First-principles data

- SiTeS (P21/c), at 600 K: r²SCAN+rVV10 lattice thermal conductivity (a) 0.51 W/(m K), lattice thermal conductivity (b) 0.84 W/(m K), lattice thermal conductivity (c) 1.5 W/(m K)
- RbAgPuSe2S (P2_1/m): r²SCAN+rVV10 largest spin moment within a sphere 4.17 μB
- La8In (C2/m): r²SCAN unscreened plasma energy of free electrons 2.84 eV, least unscreened plasma energy over polarisations 2.63 eV, lowest plasmon 9.55 eV, plasmonic quality −ε1/ε2 at 633 nm 0.62, sunlight absorbed by an opaque piece 29 %, daylight through a 10 nm film 19 %
- Nb3Mn8Ga (P3m1): r²SCAN field gradient Vzz (Ga) -2.98 ×10²¹ V/m², field gradient's asymmetry (Ga) 0.95, quadrupole coupling size (Ga) 12.3 MHz, highest NQR line (Ga) 7.02 MHz
- VO(AsO4) (Cc), (111) surface: r²SCAN+rVV10 (remark: may be polar) surface energy 0.80 J/m2
- Mg4Zn (I4/m): r²SCAN field gradient Vzz (Mg) 0.20 ×10²¹ V/m², field gradient's asymmetry (Mg) 0.77, quadrupole coupling size (Mg) 0.946 MHz, highest NQR line (Mg) 0.260 MHz, field gradient Vzz (Zn) 0.11 ×10²¹ V/m², field gradient's asymmetry (Zn) 0.00
- Ga8Te4Se3S (P1), I atom occupying a Se lattice site (site 2 of 3), substituted fraction x = 1/6: SevenNet-l3i5+D3(BJ) (machine-learned potential) substitution energy 0.20 eV
- Hf2TiNi2Pd2As4 (Pm): r²SCAN formation energy -0.78 eV/atom